[r²SCAN] Y4ZrIr5 (No. 123): resistivity times mean free path along worst axis = 30.0 ×10⁻¹⁶ Ω m²
[r²SCAN+rVV10] Y8Ga3Te4S (No. 166): colour CIELAB (L*) = 63, colour CIELAB (a*) = 4, colour CIELAB (b*) = -2, colour CIELAB (C*) = 4
[HSE06] Rh3Sn (No. 139), (100) biaxial strain, ε = -3%: lowest optical phonon at the zone centre (negative if imaginary) = -36.46 cm⁻¹
[r²SCAN] Hf6C (No. 162): permittivity at 633 nm (ε1) = 5.6, permittivity at 633 nm (ε2) = 20
[PBEsol] NiAuSn8 (No. 21), (001) biaxial strain, ε = -1%: density of states within about 0.2 eV of the Fermi level = 0.388 states/eV per atom, mean in-plane stress, positive in tension = -1.510 GPa
[r²SCAN+U] Cs2SrFeI5F (No. 8): bulk modulus = 19 GPa
[r²SCAN] Ni3S2 (R32): density = 6.07 g/cm³, energy above competing phases = -43 meV/atom, cohesive energy = 4.41 eV/atom, states at Fermi level = 0.40 per eV per atom; vs measured: density = 5.82 g/cm³ (heazlewoodite), cohesive energy = 4.3 eV per atom
[SG4] BeZn3S2Se2 (R3m), (11-20) surface, 3.8 Å film: calculated smallest direct gap = 3.057 eV
[r²SCAN] HfGeS (No. 129): rms displacement along one axis at 298 K (Hf) = 0.061 Å, rms displacement along one axis at 298 K (Ge) = 0.064 Å, rms displacement along one axis at 298 K (S) = 0.067 Å
[r²SCAN+rVV10] Tl2Tm2PaS6 (No. 12): hole mass (along b) = 33 m_e, hole mass (at 3° from a) = 41 m_e
[HSE06] YSc2N (R-3m): density of states within about 0.2 eV of the Fermi level = 0.855 states/eV per atom, mean Fermi velocity = 2.072 10⁵ m/s, shear modulus (Hill average) = 28.97 GPa, Young's modulus (Hill average) = 76.83 GPa, elastic constant C11 = 148.3 GPa, elastic constant C12 = 64.34 GPa
[r²SCAN] Hf4ZnC2Sb (No. 187): field gradient Vzz (Zn) = -12.0 ×10²¹ V/m², field gradient's asymmetry (Zn) = 0.00, quadrupole coupling size (Zn) = 35.4 MHz, highest NQR line (Zn) = 10.6 MHz, field gradient Vzz (C) = 0.12 ×10²¹ V/m², field gradient's asymmetry (C) = 0.00
[r²SCAN] Mg2PtAg (No. 123): electrons per atom (filled shells, Pt 5d) = 9.4, band centre from the Fermi level (filled shells, Pt 5d) = -3.46 eV, electrons per atom (filled shells, Ag 4d) = 9.9, band centre from the Fermi level (filled shells, Ag 4d) = -5.36 eV
[rev-vdW-DF2] Mg3HfCo8 (No. 156) (remark: doubtful: it includes the strain energy of another functional's geometry): formation energy = -0.1 eV/atom
[r²SCAN+rVV10 with HSE06 band edges] HgBeTe2 (I-42d), Hg on Te's site (remark: further charges may be stable): transition level above valence band (+2/0) = 0.67 eV, transition level below conduction band (+2/0) = 1.23 eV, transition level above valence band (0/-2) = 1.32 eV, transition level below conduction band (0/-2) = 0.59 eV
[PBEsol against the same mixture relaxed again] Rb2Mn3Te4 (No. 72), compare: mixture: energy in PBEsol above the mixture of its competing phases = -32 meV per atom
[HSE06] CrTa3(PO4)6 (No. 146): calculated least direct gap = 4.78 eV, calculated band gap with spin-orbit coupling = 4.71 eV
[r²SCAN] K4MgNp3O12 (No. 229): electron density of states mass = 5.0 m_e, effective density of conduction states at 300 K = 2.8e+20 per cm³, distance to the next conduction band of its spin = 0.00 eV, distance to the next valence band of its spin = 0.00 eV
[perturbation theory (r²SCAN)] Sb2Te3 (Pnma), temperature: 600, bands: hse06, carriers: electrons, doping: 19: electronic permittivity, as AMSET was given it = 24.7
[HSE06] BaCd2 (Fd-3m), on the lattice of BaIn2: calculated band gap = 0.0 eV
[PBEsol with spin–orbit coupling] Ir2B3 (No. 194): resistivity at 300 K (a) = 38 μΩ cm, resistivity at 300 K (c) = 400 μΩ cm
[r²SCAN] Mn3SiN (No. 63): states at the Fermi level = 0.47 per eV per atom
[r²SCAN+rVV10] NiO(100)/GaSb(110), fit 2: work of separation = 0.461 J/m², shortest distance across = 3.01 Å, interface dipole = 0.255 eV
[r²SCAN shifted to the HSE06 gap] Zr2ON2 (No. 1): refractive index at 589 nm (at 13° from b) = 2.67, refractive index at 589 nm (at 26° from a) = 2.69, refractive index at 589 nm (at 36° from c) = 2.71
[GAM] MnIr4CuCd2 (No. 123) (remark: doubtful): formation energy = 0.2 eV/atom
[PBEsol] Sc2Mn3Fe (10-10) (No. 194): surface energy = 2.3 J/m2
[r²SCAN+rVV10] Ba5LaSe6 (No. 12): mean Bader basin volume (Ba) = 28.4 Å³, mean Bader basin volume (La) = 23.8 Å³, mean Bader basin volume (Se) = 40.9 Å³
[r²SCAN with spin–orbit coupling] Ta2NiRuSn2 (No. 122) (remark: The undoped crystal's own electrons and holes change the coefficient by 10 μV/K or more up to 10¹⁹ per cm³ at 600 K and up to 10²⁰ at 900 K, and the second set's often at heavier doping and lower temperature too. Those values, of which some even have their sign reversed, hang on the gap, and on giving electrons and holes the same relaxation time. HSE06 gives these bands a gap of 0.64 eV): undoped conductivity over relaxation time (a, 300 K) = 0.00051 ×10¹⁸ per Ω m s, undoped conductivity over relaxation time (a, 600 K) = 0.085 ×10¹⁸ per Ω m s, undoped conductivity over relaxation time (a, 900 K) = 0.67 ×10¹⁸ per Ω m s, undoped conductivity over relaxation time (c, 300 K) = 0.00034 ×10¹⁸ per Ω m s, undoped conductivity over relaxation time (c, 600 K) = 0.053 ×10¹⁸ per Ω m s, undoped conductivity over relaxation time (c, 900 K) = 0.37 ×10¹⁸ per Ω m s
[r²SCAN+U+rVV10] VI2Br (No. 38): hole mass (along b) = 0.99 m_e, hole mass (along c) = 1.9 m_e, hole mass (along a) = 2.0 m_e
[r²SCAN with spin–orbit coupling] copper(I) oxide (No. 11), conduction electrons (remark: The undoped crystal's own electrons and holes change the coefficient by 10 μV/K or more up to 10¹⁹ per cm³ at 300 K, up to 10¹⁹ at 600 K and up to 10²⁰ at 900 K, and the second set's often at heavier doping and lower temperature too. Those values, of which some even have their sign reversed, hang on the overlap, and on giving electrons and holes the same relaxation time. r2SCAN can close a real gap. HSE06 gives these bands a gap of 0.35 eV): Seebeck coefficient at 600 K (doping 1e+18 per cm³) = -7 μV/K, Seebeck coefficient at 600 K (doping 1e+19 per cm³) = -10 μV/K, Seebeck coefficient at 600 K (doping 1e+20 per cm³) = -33 μV/K, Seebeck coefficient at 600 K (doping 1e+21 per cm³) = -59 μV/K
[r²SCAN] AuCrSe4 (No. 10), calculated at 300 K: lattice thermal conductivity (a) = 5.2 W/(m K), lattice thermal conductivity (b) = 23 W/(m K), lattice thermal conductivity (c) = 6.8 W/(m K)
[r²SCAN with HSE06 band edges] lithium peroxide (No. 12), chlorine on the oxygen site: zero phonon line (hole capture at charge -1) = 2.63 eV